Computed values

Ag8Cd15PdAl8O32 [I-4, no. 82], nonmagnetic calculation by r2SCAN -> calculated E_gap 0.46 eV